## SrLa2Br8 (C2/m)
r2SCAN+rVV10 results
formation enthalpy: -2.28 eV per atom

## C7H2Ag2O6 (C2/c, #15)
r2SCAN + SOC results
intrinsic carrier concentration at 900 K: 1.1e+16 cm^-3

## Fm-3m Rh(110) on I4/m Nb21S8(110)
r2SCAN+rVV10 results
interfacial work of separation: 5.76 J/m2
smallest cross-interface atomic separation: 2.42 Å
V_CPD: 0.785 eV

## Rb2(O2)Br (C2/m, #12)
r2SCAN+rVV10 results
modulus of elasticity in shear: 6.8 GPa
elastic modulus: 18.4 GPa
negative ratio of transverse to axial strain: 0.34
mass per unit volume: 3.37 g/cm3
bulk modulus: 19.1 GPa
Ranganathan–Ostoja-Starzewski anisotropy index: 2.2

## GaAl5P4As2 (P3m1, #156), neutral antisite gallium on the phosphorus sublattice (site 1 of 4), 36-atom simulation cell
GGA-PBEsol results
remark: doubtful: the moment doesn't fit the electron count, so bands are partly filled on this k-mesh
calculated largest spacing between adjacent energy levels near the Fermi level: 0.387 eV
calculated gap between the highest occupied and lowest unoccupied levels: 0.000 eV

## C16H14CaO8 (C2/c)
HSE06 hybrid DFT results
calculated bandgap energy: 4.10 eV

## PdSeO3 (P21/m), C on O's site, site 2e at 0.29 0.25 0.94, in equilibrium with the phases into which the crystal would decompose
r2SCAN+rVV10 with HSE06 band edges results
remark: further charges may be stable
defect formation energy at the valence band maximum (q = 0): 5.31 eV
defect formation energy at the valence band maximum (q = -1): 7.16 eV
defect formation energy at the valence band maximum (q = -2): 10.14 eV

## Na2Pb3PuS6 (C2/m, #12)
r2SCAN+rVV10 results
ΔE to next VB (same spin): 0.17 eV

## SiTe (Cmc21, #36)
GW (G0W0 from r2SCAN) results
calculated bandgap energy: 1.19 eV
measured: SiTe (amorphous): optical gap 1.24 eV (mobility edge to mobility edge transition, pump-probe reflectivity)

## Al4Ge (R-3m, #166)
r2SCAN meta-GGA results
modulus of elasticity in shear: 21 GPa
elastic modulus: 58 GPa

## LiCl2 (P-1, #2)
r2SCAN+rVV10 shifted to the HSE06 gap results
n (λ = 589 nm, E at 37° to a): 1.61
589 nm refractive index for polarization 40° off the c-axis: 1.63
refractive index n at 45° from [010] (λ = 589 nm): 2.32

## C2H8N4O4Se (P-1, #2)
r2SCAN+rVV10 results
stiffness coefficient c44: 11.9 GPa
stiffness coefficient c55: 16.3 GPa
stiffness coefficient c66: 6.3 GPa
stiffness coefficient c14: -14.1 GPa
stiffness coefficient c15: -6.2 GPa
stiffness coefficient c16: 2.1 GPa

## Cu3NbSe3S (R3m), electrons
HSE06 + SOC results
maximum PF/τ at 300 K: 14 ×10¹⁰ W/(m K² s)
maximum PF/τ at 600 K: 33 ×10¹⁰ W/(m K² s)
maximum PF/τ at 900 K: 44 ×10¹⁰ W/(m K² s)

## IrGa2 (Cmcm, #63)
HSE06 + SOC results
c-axis Seebeck coefficient α_c (undoped, T = 300 K): 3 μV/K
c-axis Seebeck coefficient α_c (undoped, T = 600 K): 7 μV/K
c-axis Seebeck coefficient α_c (undoped, T = 900 K): 9 μV/K

## CoIn2TeO8 (Cmmm, #65)
r2SCAN+U results
(ρλ)_max (worst transport axis): 78.0 ×10⁻¹⁶ Ω m²

## Cu2MnZrSe4 (Fmm2, #42)
optPBE-vdW results
largest on-site spin moment: 4.128 Bohr magnetons

## BaIr2In9 (P6/mmm)
r2SCAN meta-GGA results
intraband plasma frequency Ω_p: 2.8 eV
rms electron speed at E_F: 0.69 ×10⁶ m/s
electron–phonon coupling-weighted log-average phonon energy ħω_log: 7.8 meV
α²F(ω)/ω-weighted RMS phonon energy: 10 meV
λ⟨ω²⟩: 25 meV²
phonon energy ħω where cumulative λ(ω) reaches λ/2: 8.2 meV

## Rb2Mo3O9(SeO3) (P63)
r2SCAN meta-GGA results
average QTAIM charge of Rb: 0.92 e
average QTAIM charge of Mo: 2.83 e
average QTAIM charge of Se: 2.11 e
average QTAIM charge of O: -1.04 e

## SrSn4Se5 (Immm, #71), -2% uniaxial deformation along [010]
PET-OMAD-S (machine-learned potential) results
volume: 26.7 Å³/atom

## SrBiSb (P21/m, #11)
r2SCAN+rVV10 results
compression modulus: 35 GPa

## Ca8Zn3CoSi8O28 (P-4, #81)
r2SCAN+U results
energy above the convex hull: 9 meV atom⁻¹
mass per unit volume: 3.40 g/cm3

## Hf2TiZn5 (I4/mmm)
r2SCAN meta-GGA results
remark: metallic, and in good metals electrons carry most of the heat
B/G: 2.38
longitudinal wave velocity: 4.38 km s⁻¹
transverse acoustic velocity: 2.28 km s⁻¹
v_m: 2.55 km s⁻¹
Debye temperature: 301 K
minimum lattice thermal conductivity κ_min: 0.78 W/(m K)

## Er(IO3)3·2H2O (P-1)
HSE06 hybrid DFT results
remark: 4f levels left out
calculated bandgap energy: 5.19 eV

## LaY2Co6 (P6/mmm, #191)
r2SCAN + SOC results
m_L(Co) with spins along the a direction: 0.063 Bohr magnetons

## β-BiTaO4
r2SCAN shifted to the HSE06 gap + SOC results
refractive index n at 25° from [010] (λ = 589 nm): 2.36
589 nm refractive index for polarization 11° off the c-axis: 2.42
n (λ = 589 nm, E at 14° to a): 2.46

## Y3ZrN4 (R-3m)
r2SCAN meta-GGA results
degree of current spin polarization (negative when minority-spin dominated): 0.00 %
lowest intraband plasma frequency over all polarization directions: 2.74 eV
free-carrier plasma frequency along the direction where it is highest: 4.50 eV
bulk resistivity times mean free path, ρ_0λ: 22.9 10⁻¹⁶ Ω m²
resistivity × electron MFP, best axis: 18.2 10⁻¹⁶ Ω m²
resistivity times electron mean free path along the axis where the product is largest: 46.8 10⁻¹⁶ Ω m²

## HfZrO4 (Pmn21), -1.5% uniaxial strain along [100]
GGA-PBEsol results
remark: without LO-TO splitting
maximum zone-center phonon frequency (no LO-TO splitting): 688 cm⁻¹

## Sc4Ru2PdIn (R-3m)
r2SCAN meta-GGA results
formation enthalpy: -0.65 eV per atom

## Cs3TlTh2Te6 (C2/m)
r2SCAN+rVV10 results
E(VB) − E(VB−1): 0.30 eV

## ordered MgTe0.5Se0.5 (P-4m2, #115), (112) surface
r2SCAN meta-GGA results
E_vac − E_VBM: 6.12 eV

## MoCoGe (Pnma)
r2SCAN meta-GGA results
volume: 13.3 Å³/atom

## Sc6NiTe2 (P-62m, #189)
r2SCAN meta-GGA results
DOS at E_F: 1.08 per eV per atom